Calculated properties

Mg2Be5Se2I10 in P1 / HSE06 / theoretical direct band gap 4.40 eV